DFT results

With r2SCAN meta-GGA, we obtain for La4Ir2Au5 (P2/m) a lightness in the CIE L*a*b* color space of 75, a color coordinate a* of 3, a b* (CIELAB color) of 1 and a CIELAB chroma C* of 3.
Calculations on PuTl3Na3Br8 (R-3m) with r²SCAN+rVV10 yield a Na–Br nearest-neighbor distance of 2.94 Å, a Pu–Br nearest-neighbor distance of 2.99 Å and a Tl–Br nearest-neighbor distance of 3.32 Å.
With r2SCAN meta-GGA, we obtain for Hf4GeC2As (P-6m2) a lightness in the CIE L*a*b* color space of 76, a color coordinate a* of 4, a b* (CIELAB color) of 3 and a CIELAB chroma C* of 5.
Calculations on TiRh5Zn2 (I4/mmm) with HSE12 yield a density of states N(E) averaged over approximately E_F ± 0.2 eV of 0.315 states/eV per atom.
With r2SCAN meta-GGA, we obtain for a neutral palladium vacancy in L10 PdFe (P4/mmm) (Pd-rich) an E_f of 2.07 eV.
Calculations on the TiC/Si(111) interface with r²SCAN with HSE06 band edges (remark: this method failed its lab check) yield a Schottky barrier to the conduction band of 0.44 eV and a Schottky barrier to the valence band of 0.68 eV.
Calculations on ZnMnP2O7 (P21/c) with r²SCAN+U yield a second-order elastic constant C46 of -13.5 GPa.
With r2SCAN meta-GGA, we obtain for SrMn2Al9 (P6/mmm) (remark: metallic, and in good metals electrons carry most of the heat) a bulk-to-shear modulus ratio of 1.43, a speed of sound (longitudinal) of 6.51 km s⁻¹, a speed of sound (transverse waves) of 3.92 km s⁻¹, an average elastic wave velocity v_m of 4.33 km s⁻¹, a Debye temperature θ_D of 489 K and a theoretical minimum κ_L of 1.1 W m-1 K-1.
With r2SCAN meta-GGA, we obtain for GaSnO4B (Pnma) an electric field gradient V_zz at B of 2.51 ×10²¹ V/m², a quadrupole asymmetry parameter for boron of 0.10, an absolute value of eQV_zz/h at the boron nucleus of 2.47 MHz and a highest B NQR frequency of 1.24 MHz.
With HSEsol, we obtain for the (0001) surface of Sn3Ni2 (R-3c) (10.9 Å film) a theoretical band gap E_g of 0.00 eV.
Calculations on Al2Cu3Th (Cmmm) with r2SCAN meta-GGA yield an enthalpy of formation of -0.42 eV atom⁻¹.
Calculations on C30H34Co2N4O8 (P-1) with HSE06 hybrid DFT yield a theoretical band gap energy E_g of the free-standing monolayer of 3.94 eV.
Calculations on Ca4Al3Ge (Pmm2) with r2SCAN meta-GGA yield an average volume per atom of 27.4 A^3/atom.
Calculations on BiGa5Mg6 (Cmmm) with r2SCAN meta-GGA yield an ε_2 at 0.5 eV excluding the intraband (Drude) term of 80, an ε_2 at 0.75 eV excluding the intraband (Drude) term of 61, an ε_2 at 1 eV excluding the intraband (Drude) term of 36, an ε_2 at 1.25 eV excluding the intraband (Drude) term of 18, an ε_2 at 1.5 eV excluding the intraband (Drude) term of 12 and an ε_2 at 2 eV excluding the intraband (Drude) term of 18.
With HSE06 hybrid DFT, we obtain for a sodium dopant on a titanium site in B11 AuTi (P4/nmm) (25% Na) a density of states N(E) averaged over approximately E_F ± 0.4 eV of 0.644 states/eV per atom.
With r²SCAN+rVV10, we obtain for a film of In(001) (I4/mmm) on TiSi(210) (Pnma) an interfacial work of separation of 1.46 J/m2, a minimum atom–atom distance between film and substrate of 2.71 Å and a contact potential difference Φ(In) − Φ(TiSi) of -0.48 eV.
Calculations on MgTe (Cmcm) with r²SCAN+rVV10 yield an E above hull of 133 meV/atom, a cohesion energy of 3.06 eV atom⁻¹, a density ρ of 3.43 g/cm³ and an E_form (SOC) of -0.887 eV atom⁻¹. Experimentally, MgTe (phase not stated) has a cohesive energy of 571 kJ/mol, or 2.96 eV per atom (heats of formation). Experimentally, MgTe (wurtzite, P63mc) has a density of 3.85 g/cm³ and a formation enthalpy of -209.2 kJ/mol (298 K).
With r²SCAN+rVV10, we obtain for C14H10CuI2O5 (P-1) a H–O nearest-neighbor distance of 0.97 Å, a H–C nearest-neighbor distance of 1.08 Å, a C–O nearest-neighbor distance of 1.26 Å, a closest C–C contact distance of 1.38 Å, a Cu–O nearest-neighbor distance of 1.95 Å and a C–I nearest-neighbor distance of 2.10 Å.
Calculations on VTiBa2O6 (I4/mmm) with r²SCAN+U yield an absolute value of eQV_zz/h at the titanium nucleus of 32.9 MHz, a highest Ti NQR frequency of 7.06 MHz, an electric field gradient V_zz at V of 1.54 ×10²¹ V/m², a quadrupole asymmetry parameter for vanadium of 0.00, an absolute value of eQV_zz/h at the vanadium nucleus of 1.93 MHz and a highest V NQR frequency of 0.414 MHz.
With HSE06 hybrid DFT, we obtain for a magnesium-on-arsenic antisite in Mg2AsN3 (Cmc2_1) a (2-/3-) CTL above the VBM of 2.81 eV and a (2-/3-) CTL below the CBM of 1.29 eV.
With r²SCAN+U, we obtain for VSnO4 (I4_1md) a logarithmic volume derivative of the magnetic moment of 0.69 and an incompressibility K of 223 GPa.
With r2SCAN meta-GGA, we obtain for TiU2C2 (C2/m) a density ρ of 13.30 g/cm³, an E_compound − E_competing phases of 76 meV/atom, a cohesion energy of 6.64 eV atom⁻¹ and an electronic density of states at the Fermi level N(E_F) of 0.96 per eV per atom.
With r²SCAN+rVV10, we obtain for HfWS2Se2 (P3m1) an enthalpy of formation of -1.07 eV atom⁻¹.
With r²SCAN+U, we obtain for the (110) surface of beta-CoSO4 (O-terminated, with O beneath) a sphere-integrated magnetisation of the outermost cobalt atoms of 2.55 Bohr magnetons.